Computed values

r²SCAN+rVV10 gives ZnIn$_{2}$SnSb$_{4}$ [I-42m] an energy above the hull (EAH) of 5 meV atom⁻¹, an E$_{coh}$ of 2.84 eV/atom, a crystal density of 5.69 g/cc and a formation enthalpy with spin-orbit coupling of -0.138 eV/atom.
r²SCAN+U gives CrPO$_{4}$ [P-1] an energy above the hull (EAH) of 73 meV atom⁻¹ and a crystal density of 3.32 g/cc.
r²SCAN+rVV10 predicts that Pb$_{4}$SnSe$_{5}$ [R-3m] has an energy above the hull (EAH) of 10 meV atom⁻¹, an E$_{coh}$ of 3.56 eV/atom, a crystal density of 7.82 g/cc and a formation enthalpy with spin-orbit coupling of -0.539 eV/atom.
r²SCAN gives alpha′-AlH$_{3}$ an energy above the hull (EAH) of 0.0 meV atom⁻¹, an E$_{coh}$ of 2.71 eV/atom and a crystal density of 1.28 g/cc. In the lab, AlH3 (R-3c) shows a cohesive energy of 2.67 eV per atom. In the lab, AlH3 (α, R-3c) shows a density of 1.477 g/cm³.
r²SCAN gives BaCu2HfS4 [I222] an energy above the hull (EAH) of 83 meV atom⁻¹, an E$_{coh}$ of 4.84 eV/atom, a crystal density of 4.93 g/cc and a formation enthalpy with spin-orbit coupling of -1.340 eV/atom.
r²SCAN+U predicts that Fr3CeF7 [Cm] has an energy above the hull (EAH) of 0.0 meV atom⁻¹ and a crystal density of 5.55 g/cc.
r²SCAN+rVV10 gives C$_{10}$H$_{14}$N$_{2}$O$_{3}$ [P-1] an energy above the hull (EAH) of 255 meV atom⁻¹, an E$_{coh}$ of 4.61 eV/atom and a crystal density of 1.44 g/cc.
r²SCAN+U+rVV10 gives NaTlCo2Cl8 [P-1] an energy above the hull (EAH) of 163 meV atom⁻¹, a crystal density of 3.39 g/cc and a formation enthalpy with spin-orbit coupling of -0.984 eV/atom.
r²SCAN+rVV10 predicts that C15H12S4 [P21212] has an energy above the hull (EAH) of 175 meV atom⁻¹, an E$_{coh}$ of 4.98 eV/atom and a crystal density of 1.57 g/cc.
r²SCAN+rVV10 gives CsKAu4P2 [I-4m2] an energy above the hull (EAH) of 49 meV atom⁻¹, an E$_{coh}$ of 3.39 eV/atom, a crystal density of 6.82 g/cc and a formation enthalpy with spin-orbit coupling of -0.378 eV/atom.
r²SCAN predicts that NaNb$_{3}$O$_{8}$ [Pmmn] has an energy above the hull (EAH) of 23 meV atom⁻¹, an E$_{coh}$ of 6.42 eV/atom and a crystal density of 4.18 g/cc.
r²SCAN+rVV10 predicts that CeCmPo$_{6}$ [Amm2] (remark: One compound that might be among its lowest competing phases, Ce10Po19 (structure by analogy, space group P4_2/n, with 58 atoms in its primitive cell), went uncalculated, so the energy above the hull may be too low) has an energy above the hull (EAH) of 0.0 meV atom⁻¹.